Formula & Space group & System & Theory & Result \\
\hline
K2Sc2SnO6 & C2/m & 119Sn Mössbauer effect & r2SCAN meta-GGA & isomeric shift of Sn referred to CaSnO3 or SnO2 0.21 mm/s; ΔE_Q(Sn) -0.57 mm/s; principal component of the electric field gradient at the tin site 6.76 ×10²¹ V/m²; EFG asymmetry parameter η at the Sn site 0.36 \\
HfRuSn & P-62m & 119Sn Mössbauer effect & r2SCAN meta-GGA & isomeric shift of Sn referred to CaSnO3 or SnO2 1.48 mm/s; ΔE_Q(Sn) -1.37 mm/s; principal component of the electric field gradient at the tin site 16.5 ×10²¹ V/m²; EFG asymmetry parameter η at the Sn site 0.08 \\
Fr2SnPoS2 & C2/m & 119Sn Mössbauer spectrum & r²SCAN+rVV10 & isomeric shift of Sn referred to CaSnO3 or SnO2 1.57 mm/s; ΔE_Q(Sn) 1.35 mm/s; principal component of the electric field gradient at the tin site -14.7 ×10²¹ V/m²; EFG asymmetry parameter η at the Sn site 0.83 \\
PrPtSn & Pnma & 119Sn Mössbauer effect & r2SCAN meta-GGA & isomeric shift of Sn referred to CaSnO3 or SnO2 1.69 mm/s; ΔE_Q(Sn) -0.68 mm/s; principal component of the electric field gradient at the tin site 8.15 ×10²¹ V/m²; EFG asymmetry parameter η at the Sn site 0.14 \\
In6SnBr8 & R-3 & 119Sn Mössbauer spectrum & r²SCAN+rVV10 & isomeric shift of Sn referred to CaSnO3 or SnO2 4.17 mm/s; ΔE_Q(Sn) -0.09 mm/s; principal component of the electric field gradient at the tin site 1.12 ×10²¹ V/m²; EFG asymmetry parameter η at the Sn site 0.00 \\
ScIrCuSn & F-43m & 119Sn Mössbauer spectrum & r2SCAN meta-GGA & isomeric shift of Sn referred to CaSnO3 or SnO2 1.26 mm/s; ΔE_Q(Sn) 0.00 mm/s \\
ordered ZnSnAs0.5P1.5 & C2 & 119Sn Mössbauer effect & r2SCAN meta-GGA & isomeric shift of Sn referred to CaSnO3 or SnO2 1.68 mm/s; ΔE_Q(Sn) 0.07 mm/s; principal component of the electric field gradient at the tin site -0.77 ×10²¹ V/m²; EFG asymmetry parameter η at the Sn site 0.39 \\
LaZnSn & P63/mmc & 119Sn Mössbauer spectrum & r2SCAN meta-GGA & isomeric shift of Sn referred to CaSnO3 or SnO2 1.69 mm/s; ΔE_Q(Sn) 0.41 mm/s; principal component of the electric field gradient at the tin site -4.93 ×10²¹ V/m²; EFG asymmetry parameter η at the Sn site 0.00 \\
Ca5Ag2Sn & I4/mcm & 119Sn Mössbauer effect & r2SCAN meta-GGA & isomeric shift of Sn referred to CaSnO3 or SnO2 1.88 mm/s; ΔE_Q(Sn) -0.26 mm/s; principal component of the electric field gradient at the tin site 3.16 ×10²¹ V/m²; EFG asymmetry parameter η at the Sn site 0.00 \\
Ac2SnCl2 & P-3m1 & 119Sn Mössbauer spectrum & r²SCAN+rVV10 & isomeric shift of Sn referred to CaSnO3 or SnO2 1.83 mm/s; ΔE_Q(Sn) 0.00 mm/s; principal component of the electric field gradient at the tin site -0.038 ×10²¹ V/m²; EFG asymmetry parameter η at the Sn site 0.00 \\
Sc6Rh5Sn & Immm & 119Sn Mössbauer effect & r2SCAN meta-GGA & isomeric shift of Sn referred to CaSnO3 or SnO2 1.91 mm/s; ΔE_Q(Sn) -0.09 mm/s; principal component of the electric field gradient at the tin site 1.03 ×10²¹ V/m²; EFG asymmetry parameter η at the Sn site 0.57 \\
Sc5Ir4Sn & P4/mmm & 119Sn Mössbauer spectrum & r2SCAN meta-GGA & isomeric shift of Sn referred to CaSnO3 or SnO2 2.03 mm/s; ΔE_Q(Sn) 1.37 mm/s; principal component of the electric field gradient at the tin site -16.5 ×10²¹ V/m²; EFG asymmetry parameter η at the Sn site 0.00 \\
Rb4U3SnS12 & Im-3m & 119Sn Mössbauer effect & r²SCAN+rVV10 & isomeric shift of Sn referred to CaSnO3 or SnO2 3.06 mm/s; ΔE_Q(Sn) 0.00 mm/s \\
NiGaSn & F-43m & 119Sn Mössbauer effect & r2SCAN meta-GGA & isomeric shift of Sn referred to CaSnO3 or SnO2 1.69 mm/s; ΔE_Q(Sn) 0.00 mm/s \\
Sr2SnSe4 & P2_1/m & 119Sn Mössbauer effect & r²SCAN+rVV10 & isomeric shift of Sn referred to CaSnO3 or SnO2 1.44 mm/s; ΔE_Q(Sn) 0.21 mm/s; principal component of the electric field gradient at the tin site -2.54 ×10²¹ V/m²; EFG asymmetry parameter η at the Sn site 0.23 \\
InSn2Sb3 & I4/mmm & 119Sn Mössbauer effect & r²SCAN+rVV10 & isomeric shift of Sn referred to CaSnO3 or SnO2 2.49 mm/s; ΔE_Q(Sn) 0.04 mm/s \\